DFT results

CaGaAsO (P63mc), +2.25% shear deformation between [0001] and [1-100] by r2SCAN+D4 (remark: doubtful) => electron effective mass 0.29 m_e
SrZrV2O8 (P-3m1) by DFT (r2SCAN) => electron effective mass 1.17 m_e